Computed values

DFT-LDA predicts that VNbCN (space group R3m) has a cell volume (hexagonal axes) of 116.2 Å³, a number of formula units Z of 3 and a volume per atom of 9.682 Å³.
PET-OMat-S (machine-learned potential) predicts that rocksalt ZrN (space group #225) has a volume of the unit cell (8 atoms) of 97.07 Å³.
GGA-PBEsol gives ZrTiVSi₆ (space group #8) a unit cell volume (Z = 2) of 255.9 Å³ and a volume per atom of 14.22 Å³.
PET-OMAD-S+D3(BJ) (machine-learned potential) predicts that SiSSe (space group #14) has a conventional cell volume of 271.0 Å³ and a number of formula units Z of 4.